Crystal & Space group & Theory & Result \\
\hline
SnOS & #198 & MACE-MPA-0+D3(BJ) (machine-learned potential) & unit-cell volume 185.4 Å³; number of atoms in the cell 12 \\
RuMo & #187 & PW91 & volume of the unit cell 29.67 Å³; number of formula units Z 1 \\
RhHfLiSi & #216 & DFT (PBEsol) & volume of the conventional unit cell 225.6 Å³; number of formula units Z 4; volume per atom 14.10 Å³ \\
Pd$_6$Ca$_2$Ge$_3$ & #189 & r2SCAN meta-GGA & unit cell volume (11 atoms) 202.1 Å³ \\
HfSc$_2$Mg & #166 & PET-OMat-S (machine-learned potential) & unit cell volume (hexagonal axes) 283.5 Å³; number of formula units Z 3 \\
Ga$_3$AlCu$_8$Nb$_4$ & #139 & DFT (PBEsol) & volume of the conventional unit cell 438.0 Å³; number of formula units Z 2; volume per atom 13.69 Å³ \\
Bi$_2$Te$_2$Se & #166 & PET-OMat-S+D3(BJ) (machine-learned potential) & volume of the conventional unit cell (hexagonal axes) 474.2 Å³; number of formula units Z 3; volume per atom 31.62 Å³ \\
Na3MnSe4 & I-43m & r2SCAN meta-GGA & cell volume 388.0 Å³; number of formula units Z 2 \\
ZnCdMgS$_3$ & #36 & DFT (PBE) & conventional cell volume (24 atoms) 553.3 Å³ \\
InGa3AlAs2Sb3 & Cm & DFT (PBEsol) & cell volume 543.1 Å³; number of formula units Z 2 \\
Li2YBiTe & P-3m1 & r2SCAN+D4 & unit-cell volume 263.5 Å³; number of atoms in the cell 10 \\
BeZn2Se2Te & P3m1 & DFT (PBEsol) & cell volume V (Z = 2) 267.1 Å³; volume per atom 22.26 Å³ \\